Calculations on the (012) facet of In4IrSr in Pmma with DFT-r2SCAN yield a surface energy of 0.85 J/m².
Calculations on AuCdLa in P-62m with DFT-r2SCAN yield a field gradient Vzz (La) of 0.37 ×10²¹ V/m², a quadrupole coupling size (La) of 1.83 MHz, a highest NQR line (La) of 0.369 MHz, a field gradient Vzz (Cd) of -0.55 ×10²¹ V/m² and a field gradient's asymmetry (Cd) of 0.46.
Calculations on CuFe2Ga in I4/mmm with DFT-r2SCAN yield a calculated band gap of 0.00 eV.
With DFT-r2SCAN, we obtain for PtSiP in Pbca a cohesive energy with spin-orbit coupling of 5.00 eV/atom.
With LAK, we obtain for Bi2KMg4Sb in P4/mmm (+2.4% strain along the [001] axis, no transverse cell relaxation) an energy relative to the unstrained cell of 1.952 meV/atom and a uniaxial stress, positive in tension of 0.816 GPa.
With r2SCAN+rVV10 with HSE06 band edges, we obtain for the 2D heterostructure SnSe2/MoSeTe (remark: unreliable, as it has next to no gap; this method failed a lab check: barrier for holes) a hole barrier from the lower sheet into the upper of 1.098 eV.
Calculations on Sn on Bi's site in Bi6SeO12 in R-3 with DFT-HSE06 yield a transition level above valence band (+1/0) of 2.01 eV, a transition level below conduction band (+1/0) of 1.02 eV, a transition level above valence band (0/-1) of 2.70 eV and a transition level below conduction band (0/-1) of 0.33 eV.
Calculations on Ca3P3S2TeY3 in Cm with DFT-r2SCAN yield a volume of 24.7 Å³ per atom.